First-principles data

## 3C-SiC (F-43m), Cr on Si's site
r2SCAN with HSE06 band edges results
zero-phonon line (ZPL) for electron capture at q = +1: 1.64 eV
d<sub>FC</sub> (electron capture, initial charge state +1): 0.34 eV
average vibrational quantum for electron capture by a centre of charge +1: 93 meV
S (Huang–Rhys, lower bound) for e⁻ capture at q = +1: 3.7
classical electron capture barrier for charge state +1: 1.23 eV
PL peak position for radiative electron capture by the +1 charge state: 1.30 eV